DFT results

AgNi2Te3 in P-3m1
functional: r2SCAN
orbital-resolved DOS at E_F for Ag 4d (eV⁻¹ per Ag atom): 0.026
orbital-resolved DOS at E_F for Ni 3d (eV⁻¹ per Ni atom): 0.17
orbital-resolved DOS at E_F for Te 5s (eV⁻¹ per Te atom): 0.008
orbital-resolved DOS at E_F for Te 5p (eV⁻¹ per Te atom): 0.23

Rh2IrZn9 in #2
functional: r2SCAN
orbital-resolved DOS at E_F for Rh 4d (eV⁻¹ per Rh atom): 0.64
orbital-resolved DOS at E_F for Ir 5d (eV⁻¹ per Ir atom): 0.66
orbital-resolved DOS at E_F for Zn 3d (eV⁻¹ per Zn atom): 0.009

Ta2NbTe4Se2 in #156
functional: r2SCAN+rVV10
orbital-resolved DOS at E_F for Ta 5d (eV⁻¹ per Ta atom): 0.76
orbital-resolved DOS at E_F for Nb 4d (eV⁻¹ per Nb atom): 1.47
orbital-resolved DOS at E_F for Te 5s (eV⁻¹ per Te atom): 0.006
orbital-resolved DOS at E_F for Te 5p (eV⁻¹ per Te atom): 0.14
orbital-resolved DOS at E_F for Se 4p (eV⁻¹ per Se atom): 0.13

Zr4ZnC2Sb in #187
functional: r2SCAN
orbital-resolved DOS at E_F for Zr 4d (eV⁻¹ per Zr atom): 0.67
orbital-resolved DOS at E_F for Zn 3d (eV⁻¹ per Zn atom): 0.016
orbital-resolved DOS at E_F for C 2p (eV⁻¹ per C atom): 0.12
orbital-resolved DOS at E_F for Sb 5s (eV⁻¹ per Sb atom): 0.027
orbital-resolved DOS at E_F for Sb 5p (eV⁻¹ per Sb atom): 0.56

PdV2Te6 in #12
functional: r2SCAN+rVV10
orbital-resolved DOS at E_F for Pd 4d (eV⁻¹ per Pd atom): 0.10
orbital-resolved DOS at E_F for V 3d (eV⁻¹ per V atom): 0.55
orbital-resolved DOS at E_F for Te 5s (eV⁻¹ per Te atom): 0.004
orbital-resolved DOS at E_F for Te 5p (eV⁻¹ per Te atom): 0.19

VCo2Cu in Fm-3m
functional: r2SCAN
orbital-resolved DOS at E_F for V 3d (eV⁻¹ per V atom): 0.56
orbital-resolved DOS at E_F for Co 3d (eV⁻¹ per Co atom): 0.57
orbital-resolved DOS at E_F for Cu 3d (eV⁻¹ per Cu atom): 0.23

HfTaFeCo in #216
functional: r2SCAN
orbital-resolved DOS at E_F for Hf 5d (eV⁻¹ per Hf atom): 0.48
orbital-resolved DOS at E_F for Ta 5d (eV⁻¹ per Ta atom): 0.65
orbital-resolved DOS at E_F for Fe 3d (eV⁻¹ per Fe atom): 0.43
orbital-resolved DOS at E_F for Co 3d (eV⁻¹ per Co atom): 0.20

Zr6Co2Zn in #71
functional: r2SCAN
orbital-resolved DOS at E_F for Zr 4d (eV⁻¹ per Zr atom): 1.08
orbital-resolved DOS at E_F for Co 3d (eV⁻¹ per Co atom): 0.58
orbital-resolved DOS at E_F for Zn 3d (eV⁻¹ per Zn atom): 0.022

Eu2RhCuIn4 in #38
functional: r2SCAN
orbital-resolved DOS at E_F for Eu 5d (eV⁻¹ per Eu atom): 0.47
orbital-resolved DOS at E_F for Eu 4f (eV⁻¹ per Eu atom): 0.86
orbital-resolved DOS at E_F for Rh 4d (eV⁻¹ per Rh atom): 0.48
orbital-resolved DOS at E_F for Cu 3d (eV⁻¹ per Cu atom): 0.069
orbital-resolved DOS at E_F for In 5s (eV⁻¹ per In atom): 0.052
orbital-resolved DOS at E_F for In 5p (eV⁻¹ per In atom): 0.40

Sc4AsTe3 in I4/mmm
functional: r2SCAN
orbital-resolved DOS at E_F for Sc 3d (eV⁻¹ per Sc atom): 0.85
orbital-resolved DOS at E_F for As 4s (eV⁻¹ per As atom): 0.002
orbital-resolved DOS at E_F for As 4p (eV⁻¹ per As atom): 0.047
orbital-resolved DOS at E_F for Te 5s (eV⁻¹ per Te atom): 0.005
orbital-resolved DOS at E_F for Te 5p (eV⁻¹ per Te atom): 0.050

FeNb4S8 in #12
functional: r2SCAN+rVV10
orbital-resolved DOS at E_F for Fe 3d (eV⁻¹ per Fe atom): 0.67
orbital-resolved DOS at E_F for Nb 4d (eV⁻¹ per Nb atom): 0.75
orbital-resolved DOS at E_F for S 3p (eV⁻¹ per S atom): 0.15

Y3Rh2Ag in #123
functional: r2SCAN
orbital-resolved DOS at E_F for Y 4d (eV⁻¹ per Y atom): 0.56
orbital-resolved DOS at E_F for Rh 4d (eV⁻¹ per Rh atom): 0.45
orbital-resolved DOS at E_F for Ag 4d (eV⁻¹ per Ag atom): 0.058

Li5Si2As4 in #12
functional: r2SCAN
orbital-resolved DOS at E_F for Si 3p (eV⁻¹ per Si atom): 0.006
orbital-resolved DOS at E_F for As 4s (eV⁻¹ per As atom): 0.004
orbital-resolved DOS at E_F for As 4p (eV⁻¹ per As atom): 0.16

La4MgGe2 in Cc
functional: r2SCAN
orbital-resolved DOS at E_F for La 5d (eV⁻¹ per La atom): 1.01
orbital-resolved DOS at E_F for La 4f (eV⁻¹ per La atom): 0.080
orbital-resolved DOS at E_F for Ge 4s (eV⁻¹ per Ge atom): 0.019
orbital-resolved DOS at E_F for Ge 4p (eV⁻¹ per Ge atom): 0.18

Zr4SiSb7 in #6
functional: r2SCAN
orbital-resolved DOS at E_F for Zr 4d (eV⁻¹ per Zr atom): 0.35
orbital-resolved DOS at E_F for Si 3p (eV⁻¹ per Si atom): 0.096
orbital-resolved DOS at E_F for Sb 5s (eV⁻¹ per Sb atom): 0.023
orbital-resolved DOS at E_F for Sb 5p (eV⁻¹ per Sb atom): 0.16

Sc5Pd4Au in #123
functional: r2SCAN
orbital-resolved DOS at E_F for Sc 3d (eV⁻¹ per Sc atom): 0.75
orbital-resolved DOS at E_F for Pd 4d (eV⁻¹ per Pd atom): 0.21
orbital-resolved DOS at E_F for Au 5d (eV⁻¹ per Au atom): 0.096

CaMg2Cu9 in P63/mmc
functional: r2SCAN
orbital-resolved DOS at E_F for Ca 3d (eV⁻¹ per Ca atom): 0.33
orbital-resolved DOS at E_F for Cu 3d (eV⁻¹ per Cu atom): 0.083

Y3RuSn3 in #12
functional: r2SCAN
orbital-resolved DOS at E_F for Y 4d (eV⁻¹ per Y atom): 0.80
orbital-resolved DOS at E_F for Ru 4d (eV⁻¹ per Ru atom): 0.84
orbital-resolved DOS at E_F for Sn 5s (eV⁻¹ per Sn atom): 0.021
orbital-resolved DOS at E_F for Sn 5p (eV⁻¹ per Sn atom): 0.29

La4MgMn3O12 in #2
functional: r2SCAN+U
orbital-resolved DOS at E_F for La 5d (eV⁻¹ per La atom): 0.005
orbital-resolved DOS at E_F for La 4f (eV⁻¹ per La atom): 0.003
orbital-resolved DOS at E_F for Mn 3d (eV⁻¹ per Mn atom): 0.22
orbital-resolved DOS at E_F for O 2p (eV⁻¹ per O atom): 0.049

Au3GeSb in #12
functional: r2SCAN
orbital-resolved DOS at E_F for Au 5d (eV⁻¹ per Au atom): 0.096
orbital-resolved DOS at E_F for Ge 4s (eV⁻¹ per Ge atom): 0.058
orbital-resolved DOS at E_F for Ge 4p (eV⁻¹ per Ge atom): 0.36
orbital-resolved DOS at E_F for Sb 5s (eV⁻¹ per Sb atom): 0.044
orbital-resolved DOS at E_F for Sb 5p (eV⁻¹ per Sb atom): 0.47

CsTl5Bi2 in Immm
functional: r2SCAN+rVV10
orbital-resolved DOS at E_F for Tl 6s (eV⁻¹ per Tl atom): 0.081
orbital-resolved DOS at E_F for Tl 6p (eV⁻¹ per Tl atom): 0.29
orbital-resolved DOS at E_F for Bi 6s (eV⁻¹ per Bi atom): 0.029
orbital-resolved DOS at E_F for Bi 6p (eV⁻¹ per Bi atom): 0.59

Y2ZrIr3 in #164
functional: r2SCAN
orbital-resolved DOS at E_F for Y 4d (eV⁻¹ per Y atom): 0.21
orbital-resolved DOS at E_F for Zr 4d (eV⁻¹ per Zr atom): 0.39
orbital-resolved DOS at E_F for Ir 5d (eV⁻¹ per Ir atom): 0.67

Y4MgZn2Al in R-3m
functional: r2SCAN
orbital-resolved DOS at E_F for Y 4d (eV⁻¹ per Y atom): 1.33
orbital-resolved DOS at E_F for Zn 3d (eV⁻¹ per Zn atom): 0.020
orbital-resolved DOS at E_F for Al 3p (eV⁻¹ per Al atom): 0.38

RbK2Te3 in #63
functional: r2SCAN+rVV10
orbital-resolved DOS at E_F for Te 5s (eV⁻¹ per Te atom): 0.005
orbital-resolved DOS at E_F for Te 5p (eV⁻¹ per Te atom): 0.53